We ran DFT-r2SCAN on Ga2SrBaGe2 in No. 194 and found that its number of 5p electrons per barium atom in filled states is 5.9, its EF-referenced center of mass of the occupied Ba 5p partial DOS is -13.77 eV, its number of 4s electrons per gallium atom in filled states is 1.2, its EF-referenced center of mass of the occupied Ga 4s partial DOS is -6.76 eV, its number of 4p electrons per gallium atom in filled states is 2.5 and its EF-referenced center of mass of the occupied Ga 4p partial DOS is -3.11 eV.

We ran DFT-r2SCAN on Ce2In in P63/mmc and found that its number of 5p electrons per indium atom in filled states is 2.1 and its EF-referenced center of mass of the occupied In 5p partial DOS is -1.16 eV.

When Al2Ga2Fe2Ba3O12 in No. 4 is calculated with r2SCAN+U, the number of 5p electrons per barium atom in filled states is 5.9, the mean energy of the filled barium 5p states measured from the valence band edge is -10.60 eV, the number of 3d electrons per iron atom in filled states is 5.7, the mean energy of the filled iron 3d states measured from the valence band edge is -4.71 eV, the number of 4s electrons per gallium atom in filled states is 0.5 and the mean energy of the filled gallium 4s states measured from the valence band edge is -5.45 eV.

We ran r2SCAN+rVV10 on C12H8MnN4S2 in C2/c and found that its number of 1s electrons per hydrogen atom in filled states is 0.7, its mean energy of the filled hydrogen 1s states measured from the valence band edge is -6.82 eV, its number of 3p electrons per sulfur atom in filled states is 4.3 and its mean energy of the filled sulfur 3p states measured from the valence band edge is -2.97 eV.

When Cs3Sb2N3O9F6 in No. 15 is calculated with DFT-r2SCAN, the number of 5p electrons per cesium atom in filled states is 6.0, the mean energy of the filled cesium 5p states measured from the valence band edge is -5.94 eV, the number of 5s electrons per antimony atom in filled states is 1.6, the mean energy of the filled antimony 5s states measured from the valence band edge is -5.28 eV, the number of 5p electrons per antimony atom in filled states is 1.2 and the mean energy of the filled antimony 5p states measured from the valence band edge is -3.79 eV.

When BiGa2Zn2 in No. 139 is calculated with DFT-r2SCAN, the number of 3d electrons per zinc atom in filled states is 9.9, the EF-referenced center of mass of the occupied Zn 3d partial DOS is -7.79 eV, the number of 4s electrons per gallium atom in filled states is 1.4, the EF-referenced center of mass of the occupied Ga 4s partial DOS is -5.86 eV, the number of 4p electrons per gallium atom in filled states is 2.3 and the EF-referenced center of mass of the occupied Ga 4p partial DOS is -4.02 eV.

When C15H17BrN2O4 in No. 4 is calculated with r2SCAN+rVV10, the number of 2p electrons per carbon atom in filled states is 2.7, the mean energy of the filled carbon 2p states measured from the valence band edge is -4.54 eV, the number of 1s electrons per hydrogen atom in filled states is 0.7, the mean energy of the filled hydrogen 1s states measured from the valence band edge is -4.99 eV, the number of 2p electrons per oxygen atom in filled states is 4.6 and the mean energy of the filled oxygen 2p states measured from the valence band edge is -3.09 eV.

When Ce3Na5O8 in No. 166 is calculated with r2SCAN+U, the number of 5d electrons per cerium atom in filled states is 1.4, the EF-referenced center of mass of the occupied Ce 5d partial DOS is -4.34 eV, the number of 4f electrons per cerium atom in filled states is 0.9, the EF-referenced center of mass of the occupied Ce 4f partial DOS is -2.10 eV, the number of 2p electrons per oxygen atom in filled states is 4.9 and the EF-referenced center of mass of the occupied O 2p partial DOS is -3.59 eV.

When CuRh6Fe5 in No. 65 is calculated with DFT-r2SCAN, the number of 3d electrons per iron atom in filled states is 6.4, the EF-referenced center of mass of the occupied Fe 3d partial DOS is -4.00 eV, the number of 4d electrons per rhodium atom in filled states is 8.4, the EF-referenced center of mass of the occupied Rh 4d partial DOS is -3.04 eV, the number of 3d electrons per copper atom in filled states is 9.7 and the EF-referenced center of mass of the occupied Cu 3d partial DOS is -2.45 eV.

We ran DFT-r2SCAN on SrPdCuGa in R3m and found that its number of 4d electrons per palladium atom in filled states is 9.4, its EF-referenced center of mass of the occupied Pd 4d partial DOS is -3.33 eV, its number of 3d electrons per copper atom in filled states is 9.8, its EF-referenced center of mass of the occupied Cu 3d partial DOS is -3.08 eV, its number of 4s electrons per gallium atom in filled states is 1.4 and its EF-referenced center of mass of the occupied Ga 4s partial DOS is -6.73 eV.

We ran r2SCAN+U on CrK2Cl3F in No. 71 and found that its number of 2p electrons per fluorine atom in filled states is 5.7 and its mean energy of the filled fluorine 2p states measured from the valence band edge is -6.27 eV.

We ran r2SCAN+rVV10 on Ba2AgAuAs2 in P-6m2 and found that its number of 4s electrons per arsenic atom in filled states is 1.8, its EF-referenced center of mass of the occupied As 4s partial DOS is -10.94 eV, its number of 4p electrons per arsenic atom in filled states is 4.5 and its EF-referenced center of mass of the occupied As 4p partial DOS is -2.66 eV.

When Mo2W5Nb5 in No. 12 is calculated with DFT-r2SCAN, the number of 4d electrons per niobium atom in filled states is 4.2, the EF-referenced center of mass of the occupied Nb 4d partial DOS is -2.17 eV, the number of 5d electrons per tungsten atom in filled states is 4.9, the EF-referenced center of mass of the occupied W 5d partial DOS is -2.35 eV, the number of 4d electrons per molybdenum atom in filled states is 5.2 and the EF-referenced center of mass of the occupied Mo 4d partial DOS is -2.30 eV.

We ran DFT-r2SCAN on NiSiSb in P21/c and found that its number of 3d electrons per nickel atom in filled states is 8.8, its EF-referenced center of mass of the occupied Ni 3d partial DOS is -2.87 eV, its number of 3p electrons per silicon atom in filled states is 2.7, its EF-referenced center of mass of the occupied Si 3p partial DOS is -3.83 eV, its number of 5s electrons per antimony atom in filled states is 1.7 and its EF-referenced center of mass of the occupied Sb 5s partial DOS is -9.56 eV.

We ran DFT-r2SCAN on Pd2SrB2C in No. 139 and found that its number of 4d electrons per palladium atom in filled states is 9.2, its EF-referenced center of mass of the occupied Pd 4d partial DOS is -3.92 eV, its number of 2p electrons per boron atom in filled states is 2.5, its EF-referenced center of mass of the occupied B 2p partial DOS is -4.75 eV, its number of 2p electrons per carbon atom in filled states is 3.6 and its EF-referenced center of mass of the occupied C 2p partial DOS is -4.27 eV.

We ran DFT-r2SCAN on Al2WV6 in No. 162 and found that its number of 3d electrons per vanadium atom in filled states is 4.0, its EF-referenced center of mass of the occupied V 3d partial DOS is -1.36 eV, its number of 5d electrons per tungsten atom in filled states is 5.0, its EF-referenced center of mass of the occupied W 5d partial DOS is -2.52 eV, its number of 3p electrons per aluminum atom in filled states is 2.6 and its EF-referenced center of mass of the occupied Al 3p partial DOS is -3.01 eV.

We ran DFT-r2SCAN on IrLaGeSi2 in No. 107 and found that its number of 5d electrons per lanthanum atom in filled states is 2.2, its EF-referenced center of mass of the occupied La 5d partial DOS is -3.37 eV, its number of 4f electrons per lanthanum atom in filled states is 0.2, its EF-referenced center of mass of the occupied La 4f partial DOS is -1.94 eV, its number of 5d electrons per iridium atom in filled states is 8.1 and its EF-referenced center of mass of the occupied Ir 5d partial DOS is -3.74 eV.

We ran r2SCAN+U on V6SrO11 in No. 9 and found that its number of 3d electrons per vanadium atom in filled states is 3.1, its mean energy of the filled vanadium 3d states measured from the valence band edge is -3.09 eV, its number of 2p electrons per oxygen atom in filled states is 5.0 and its mean energy of the filled oxygen 2p states measured from the valence band edge is -4.59 eV.

We ran r2SCAN+U+rVV10 on C6H12MnO14P2 in No. 2 and found that its number of 3p electrons per phosphorus atom in filled states is 1.1, its mean energy of the filled phosphorus 3p states measured from the valence band edge is -6.59 eV, its number of 2p electrons per oxygen atom in filled states is 4.8 and its mean energy of the filled oxygen 2p states measured from the valence band edge is -4.73 eV.

When Al2CuRu in No. 67 is calculated with DFT-r2SCAN, the number of 4d electrons per ruthenium atom in filled states is 7.7, the EF-referenced center of mass of the occupied Ru 4d partial DOS is -2.29 eV, the number of 3d electrons per copper atom in filled states is 9.7, the EF-referenced center of mass of the occupied Cu 3d partial DOS is -3.25 eV, the number of 3p electrons per aluminum atom in filled states is 2.2 and the EF-referenced center of mass of the occupied Al 3p partial DOS is -3.89 eV.

We ran DFT-r2SCAN on NbTi5 in No. 65 and found that its number of 3d electrons per titanium atom in filled states is 2.9, its EF-referenced center of mass of the occupied Ti 3d partial DOS is -1.09 eV, its number of 4d electrons per niobium atom in filled states is 4.6 and its EF-referenced center of mass of the occupied Nb 4d partial DOS is -1.52 eV.

When RhNiSr2Ge2 in No. 72 is calculated with r2SCAN+rVV10, the number of 3d electrons per nickel atom in filled states is 8.9, the EF-referenced center of mass of the occupied Ni 3d partial DOS is -2.15 eV, the number of 4d electrons per rhodium atom in filled states is 8.4, the EF-referenced center of mass of the occupied Rh 4d partial DOS is -3.00 eV, the number of 4s electrons per germanium atom in filled states is 1.6 and the EF-referenced center of mass of the occupied Ge 4s partial DOS is -8.82 eV.

We ran DFT-r2SCAN on SnPdSr in No. 189 and found that its number of 4d electrons per palladium atom in filled states is 9.5, its EF-referenced center of mass of the occupied Pd 4d partial DOS is -3.01 eV, its number of 5s electrons per tin atom in filled states is 1.6, its EF-referenced center of mass of the occupied Sn 5s partial DOS is -7.25 eV, its number of 5p electrons per tin atom in filled states is 3.1 and its EF-referenced center of mass of the occupied Sn 5p partial DOS is -2.41 eV.

When InCuO3 in No. 160 is calculated with DFT-r2SCAN, the number of 3d electrons per copper atom in filled states is 9.0, the EF-referenced center of mass of the occupied Cu 3d partial DOS is -3.52 eV, the number of 5s electrons per indium atom in filled states is 0.5, the EF-referenced center of mass of the occupied In 5s partial DOS is -6.24 eV, the number of 5p electrons per indium atom in filled states is 0.7 and the EF-referenced center of mass of the occupied In 5p partial DOS is -4.53 eV.